Crystal; Space group; Method; Remark; Result
hieratite (K2SiF6); -; BLYP; -; unit-cell volume (36 atoms) 540.4 Å³
CaPtN; P4/mmm; optB88-vdW; -; "unit-cell volume 50.15 Å³; number of formula units Z 1; volume per atom 16.72 Å³"
TiZr2TaSe8; No. 10; DFT-LDA; -; "unit-cell volume 264.3 Å³; number of formula units Z 1"
VPtSi; Pnma; DFT (PBEsol); not the ground state; "unit-cell volume (12 atoms) 166.0 Å³; volume per atom 13.83 Å³"
Zr4Ta2Si5; C2/m; HSE03+SOC; -; "unit-cell volume (Z = 2) 430.8 Å³; volume per atom 19.58 Å³"
GaB2P3; No. 36; CHGNet 0.3.0 (machine-learned potential); -; "unit-cell volume (24 atoms) 344.7 Å³; volume per atom 14.36 Å³"
TaAlSi; No. 151; HSE06 hybrid DFT; -; unit-cell volume (Z = 3) 138.8 Å³
Y5AlTe4; No. 12; r2SCAN meta-GGA; -; "unit-cell volume 585.2 Å³; number of formula units Z 2; volume per atom 29.26 Å³"
RhZn7; Fm-3m; DFT (PBEsol); -; "unit-cell volume (Z = 4) 434.9 Å³; volume per atom 13.59 Å³"
LiAt; No. 216; DFT (PBEsol); -; "unit-cell volume 280.1 Å³; number of atoms in the cell 8; volume per atom 35.01 Å³"
Sc; No. 225; DFT (PBEsol); -; unit-cell volume (4 atoms) 94.27 Å³
ScAgI4; No. 10; r2SCAN+rVV10; -; "unit-cell volume 210.7 Å³; number of atoms in the cell 6; volume per atom 35.12 Å³"
La2MoO6; No. 142; r2SCAN meta-GGA; -; "unit-cell volume 1081 Å³; number of formula units Z 8; volume per atom 15.01 Å³"
NiCuAs2; No. 164; r2SCAN meta-GGA; -; "unit-cell volume (4 atoms) 60.16 Å³; volume per atom 15.04 Å³"
tetragonal rutile VO2; -; r2SCAN meta-GGA; -; unit-cell volume (6 atoms) 58.34 Å³
AgInSiSe4; No. 82; HSE06 hybrid DFT; -; "unit-cell volume 367.9 Å³; number of atoms in the cell 14"